crystal	symmetry	functional	remark	magnetic moment per formula unit [μB]
magnesium cadmium cobalt oxide (Mg2CdCo4O7)	#160	r2SCAN meta-GGA	another spin order may be lower	12.00
BiPo2SbTe	#11	r²SCAN+rVV10	-	0.00
Cs2LiLuCl6	Fm-3m	r²SCAN0	-	0.00
antifluorite Rb2Se	#225	r²SCAN+rVV10	-	0.00
CsVOF3	Pbam	PBE+U	other calculations of this phase find no net moment	1.00
copper vanadium oxide (Cu2VO5)	#2	HSE06 hybrid DFT	-	0.00
CePdIn4	Cmcm	r2SCAN meta-GGA	-	0.00
iron antimonide (FeSb2)	#140	DFT-LDA	-	2.17
scandium aluminum nitride (ScAlN2)	#33	r²SCAN+rVV10	-	0.00
bismuth gallium molybdenum oxide (Bi3GaMo2O12)	#81	r2SCAN meta-GGA	-	0.00
AgGe2O6Sr	#15	r2SCAN meta-GGA	-	0.00
molybdenum beryllium carbide (Mo2Be10C7)	#164	r2SCAN meta-GGA	-	0.00